Computed values

hexagonal CuZn₂Ge (space group P6₃/mmc, No. 194); r2SCAN meta-GGA; unit cell volume 120.9 Å³; number of formula units Z 2
tetragonal SnCdO₂ (space group P4mm, No. 99); PBE+D3(BJ); unit-cell volume (4 atoms) 68.14 Å³; volume per atom 17.03 Å³
trigonal Ag₃In (space group P-3m1, No. 164); PET-OMat-S (machine-learned potential); volume of the unit cell (4 atoms) 77.75 Å³; volume per atom 19.44 Å³
trigonal Hg₃Zn₃S₄Se₂ (space group P3m1, No. 156); PET-MAD-S 1.6 (machine-learned potential); unit cell volume 285.8 Å³; number of atoms in the cell 12
orthorhombic Eu₂Sc₂O₅ (space group Ima2, No. 46); r2SCAN meta-GGA; unit-cell volume 526.7 Å³; number of atoms in the cell 36
Ti2Te (space group P63/mmc); r2SCAN meta-GGA; volume of the unit cell (Z = 2) 121.1 Å³; volume per atom 20.18 Å³
orthorhombic Ag₃Al (space group Cmmm, No. 65); AM05; cell volume (8 atoms) 129.9 Å³; volume per atom 16.23 Å³
trigonal LuAgTe₂ (space group P-3m1, No. 164); rev-vdW-DF2; volume of the unit cell (4 atoms) 112.4 Å³; volume per atom 28.11 Å³
tetragonal YNiSi (space group P4/nmm, No. 129); PET-OMat-S (machine-learned potential); unit-cell volume 106.2 Å³; number of formula units Z 2
orthorhombic CaCr₂O(PO₄)₂ (space group Pnma, No. 62); r²SCAN+U; unit-cell volume (Z = 4) 651.8 Å³
monoclinic ordered In₀.₅Ga₀.₅AlO₃ (space group Cm, No. 8); DFT (PBEsol); unit-cell volume 218.6 Å³; number of atoms in the cell 20
tetragonal ThAgAsO (space group P4/nmm, No. 129); MACE-MPA-0 (machine-learned potential); cell volume V (Z = 2) 146.0 Å³
tetragonal Pt₅AgP (space group P4/mmm, No. 123); r2SCAN meta-GGA; unit cell volume 108.6 Å³; number of formula units Z 1
La2GdAcO6 (space group Pm); r2SCAN meta-GGA; cell volume V 163.5 Å³; number of atoms in the cell 10
trigonal CsRbPtC₂ (space group P3m1, No. 156); PET-OMat-S (machine-learned potential); volume of the unit cell (5 atoms) 143.2 Å³
InGa2AuP4 (space group P-42m); PET-OMat-S (machine-learned potential); unit cell volume (Z = 1) 178.5 Å³
Ba2LaPdO6 (space group Fm-3m); r²SCAN+rVV10; unit cell volume (40 atoms) 620.6 Å³; volume per atom 15.51 Å³
MnFeAl2F10 (space group C2/m); r²SCAN+rVV10; volume of the unit cell (28 atoms) 331.0 Å³
tetragonal Ba₂TeH₂ (space group I4/mmm, No. 139); DFT (PBEsol); unit cell volume 255.8 Å³; number of formula units Z 2
rhombohedral Rh₃Sn₄ (space group R-3m, No. 166); DFT (PBEsol); conventional cell volume (hexagonal axes, Z = 3) 391.3 Å³
trigonal Zr₅TlB₈Bi (space group P3m1, No. 156); r²SCAN+rVV10; unit cell volume (15 atoms) 200.5 Å³
RbScS2 (space group P63/mmc); PET-OMat-S (machine-learned potential); unit cell volume (Z = 2) 197.1 Å³; volume per atom 24.64 Å³
LiAgS (space group Cmme); rSCAN; cell volume (12 atoms) 227.5 Å³
orthorhombic Ag₂PtI₃Br (space group Amm2, No. 38); SCAN; cell volume (Z = 2) 427.6 Å³; volume per atom 30.55 Å³